Calculated properties

r2SCAN gives K3O2Pt in Pnnm, no. 58 an average QTAIM charge of K of 0.80 e, an average QTAIM charge of Pt of -0.04 e and an average QTAIM charge of O of -1.18 e.

r2SCAN+rVV10 gives glassy Ti0.83Bi0.17Ox (remark: a learned potential made the glass) a cv (harmonic, 500 K) of 0.606 J/g·K and a cv (harmonic, 600 K) of 0.628 J/g·K.

r2SCAN gives Co3In2O8 in C2/m, no. 12 a ΔHf of -1.47 eV per atom.

r2SCAN+rVV10 predicts that C16H18Cu4I4N6 in P-1, no. 2 has a hole effective mass along a direction 32° from [1−11] of 20 m_e and a hole effective mass mh* at 20° from the b* axis of 50 m_e.